DFT results

Formula & Symmetry & Method & Remark & Result \\
\hline
Sr8V6O19 & C2 & r2SCAN+U & - & largest atomic moment 1.39 μB; magnetisation 0.00 T; lead of parallel spins over the best other order -13 meV per magnetic atom \\
CuC4H4O4·H2O & Pmn21 & r2SCAN+rVV10 & the magnetic order is undecided & largest atomic moment 0.69 μB; magnetisation 0.08 T; lead of parallel spins over the best other order 0.0 meV per magnetic atom \\
Zn3MnVN4 & P1 & r²SCAN & - & largest atomic moment 3.14 μB; magnetisation 0.00 T; size of the spin polarisation at Fermi level 0.00 %; lead of parallel spins over the best other order -19 meV per magnetic atom \\
Ni3RuSb3 & Cmcm & r2SCAN+rVV10 & the magnetic order is undecided & largest atomic moment 0.33 μB; magnetisation 0.06 T; size of the spin polarisation at Fermi level 10 %; lead of parallel spins over the best other order 0.0 meV per magnetic atom \\